Computed values

Task: estimate the r2SCAN+rVV10 result for Zr2Hf2CsN5 (P-3m1, #164).
Answer: unit-cell volume (Z = 1) 139.5 Å³

Task: estimate the MACE-MPA-0 (machine-learned potential) result for Al3PN2 (Cmc21, #36).
Answer: unit-cell volume 320.3 Å³, number of atoms in the cell 24 and volume per atom 13.35 Å³